Calculations on vanadium(II) sulfide (P63/mmc, no. 194) (temperature: 300) with Boltzmann equation in r2SCAN yield an average relative linewidth ⟨Γ/ω⟩ at room temperature from the r2SCAN phonon Boltzmann equation of 0.81 % and a fractional contribution of intermode tunnelling to κ_ph at room temperature from the phonon Boltzmann equation in r2SCAN of 0.51 %.

With Boltzmann equation in r2SCAN, we obtain for GdYH2O2 (P-4m2, no. 115) (temperature: 300) an average relative linewidth ⟨Γ/ω⟩ at room temperature from the r2SCAN phonon Boltzmann equation of 1.30 % and a fractional contribution of intermode tunnelling to κ_ph at room temperature from the phonon Boltzmann equation in r2SCAN of 0.44 %.

With Boltzmann equation in r2SCAN, we obtain for barium diazide (P21/m, no. 11) an average relative linewidth ⟨Γ/ω⟩ at room temperature from the r2SCAN phonon Boltzmann equation of 20.88 %.